Computed values

* BaSr2Pb3Se4S2 in C2: PET-MAD-S 1.6 (machine-learned potential) E_form -1.54 eV/atom
* LaAg2Al2 in I4/mmm: DFT (r2SCAN) E_form -0.38 eV/atom
* Ag2ZnSiS2Se2 in Fmm2: DFT-PBEsol E_form -0.40 eV/atom
* antiperovskite Mn3InN: DFT (r2SCAN) E_form -0.34 eV/atom
* Ni5Ga2Te4 in P-3m1: r²SCAN+rVV10 E_form -0.24 eV/atom
* Eu4Mg3H14 in P-62m: DFT (r2SCAN) E_form -0.51 eV/atom
* Ag2CdSnS2Se2 in Fmm2: r²SCAN+D3(BJ)-ATM E_form -0.44 eV/atom
* La2Pt5Ge in Cm: DFT (r2SCAN) E_form -1.01 eV/atom
* Rb2PtI5 in Cmmm: r²SCAN+rVV10 E_form -0.94 eV/atom
* AuRhSe2 in R-3m: vdW-DF-C09 E_form -0.10 eV/atom
* Na4Cu3FeO8 in R-3m: r²SCAN+U E_form -1.27 eV/atom
* ordered Sr0.5Ca0.5Ir in Pmc21: DFT-PBEsol E_form -0.19 eV/atom
* RaBi2F8 in C2/m: DFT (r2SCAN) E_form -3.05 eV/atom
* cyanospinel K2Cd(CN)4: vdW-DF-cx E_form -0.06 eV/atom
* Tl2Hg3Te4 in C2/c: DFT (r2SCAN) E_form -0.26 eV/atom
* CIN in Pmmn: r²SCAN+D3(BJ) E_form 0.43 eV/atom; vs measured: CIN (R3m): formation enthalpy 39.71 kcal/mol (298 K)
* CuC2N3 in Cmcm: rev-vdW-DF2 (remark: doubtful: it relaxed to a cell whose proportions differ from the given one's by over 8%) E_form 0.30 eV/atom
* HfAu4Zn in C2/m: DFT-PBEsol E_form -0.41 eV/atom
* Sc3Ru2Ni in P4/mmm: hybrid DFT (HSE06) E_form -0.72 eV/atom
* C9H20N4 in Cmc21: r²SCAN+rVV10 E_form -0.12 eV/atom
* PtZnSi in P4/nmm: DFT (r2SCAN) E_form -0.49 eV/atom
* Mg5Au4Ga in P4/mmm: DFT (r2SCAN) E_form -0.51 eV/atom
* Ba2Cu3O5 in Cmmm: DFT (r2SCAN) E_form -1.63 eV/atom
* ZnFeF5·2H2O in Imma: r²SCAN+U E_form -1.93 eV/atom
* Pt2Zn4AlSi in P-6m2: hybrid DFT (HSE06) (remark: doubtful: it includes the strain energy of another functional's geometry) E_form -0.56 eV/atom
* Ti2MoFe5B2 in P4/mbm: DFT (r2SCAN) E_form -0.22 eV/atom
* ZnHfRuO6 in Pnc2: DFT (r2SCAN) E_form -1.94 eV/atom
* MgBeSe2 in I-42d: DFT (r2SCAN) E_form -1.16 eV/atom
* PtPdGe4 in P4/mmm: DFT-PBEsol E_form -0.30 eV/atom
* BiHg4S2Cl5 in P21: r²SCAN+rVV10 E_form -0.76 eV/atom
* LaCuTe2 in P2/m: r²SCAN+rVV10 E_form -1.13 eV/atom
* sulvanite Cu3VS4 in P-43m: RPBE E_form -0.59 eV/atom